Task: estimate the r2SCAN result for Na2S (space group P63/mmc).
Answer: mean Bader basin volume (Na) 9.7 Å³ and mean Bader basin volume (S) 40.9 Å³

Q: What does r2SCAN give for Mn2GeO4 (space group Pnma)?
A: The largest altermagnetic splitting is 0.13 eV, the mean altermagnetic splitting is 0.016 eV and the lead of the best altermagnetic order over the best other is 2.3 meV per magnetic atom.

Q: What does r2SCAN give for B2 MnRh (remark: without LO-TO splitting)?
A: The top optical phonon is 233 cm⁻¹.

Task: estimate the r2SCAN+rVV10 result for MgPNS2 (space group I41/a).
Answer: energy of formation -0.91 eV per atom

Task: estimate the r2SCAN result for triclinic Ag₂Pt₂Pd₅ (space group P-1).
Answer: states at the Fermi level 1.10 per eV per atom

Q: What does r2SCAN+rVV10+SOC give for tetragonal Pb₄CGe₃ (space group P-4m2)?
A: The volume is 27.7 Å³ per atom.

Task: estimate the r2SCAN+U+rVV10 result for triclinic C₆H₁₂MnO₁₄P₂ (space group P-1).
Answer: elastic constant (C45) -5.4 GPa, elastic constant (C46) -2.2 GPa and elastic constant (C56) 3.7 GPa

Q: What does r2SCAN give for hexagonal MgLa₅ (space group P-62m)?
A: The mean Bader basin volume (La) is 36.2 Å³ and the mean Bader basin volume (Mg) is 27.7 Å³.

Task: estimate the r2SCAN+U+rVV10 result for trigonal VInKCl₆ (space group P-31c).
Answer: energy of formation -1.67 eV per atom

Task: estimate the r2SCAN result for orthorhombic Y₆Si₅ (space group Ibam).
Answer: states at the Fermi level 0.49 per eV per atom

Q: What does r2SCAN+rVV10 give for La8Sn3Te4S (space group R-3m)?
A: The mean Bader charge (La) is 1.54 e, the mean Bader charge (Sn) is -1.79 e, the mean Bader charge (Te) is -1.36 e and the mean Bader charge (S) is -1.49 e.

Task: estimate the HSE06 result for trigonal PdCoTeO₆ (space group P-31c).
Answer: sizes of the largest moments within atomic spheres (Co) 2.67 μB

Task: estimate the r2SCAN result for cubic TiMg₇H₁₆ (space group Fm-3m).
Answer: log moment slope with log volume 0.22 and hydrostatic bulk modulus 69.2 GPa

Task: estimate the MACE-MPA-0 (machine-learned potential) result for the (101) surface plane of tetragonal Fe₄RuV₅ (space group P4/mmm) (8.5 Å thick layer).
Answer: surface energy 2.83 J/m²

Q: What does r2SCAN give for monoclinic Pd₃Ge₂O₅ (space group C2/m)?
A: The volume is 11.1 Å³ per atom.

Q: What does r2SCAN give for orthorhombic PdNiY₆ (space group Pmc2₁)?
A: The nearest neighbours (Y–Ni) is 2.73 Å and the nearest neighbours (Y–Pd) is 2.79 Å.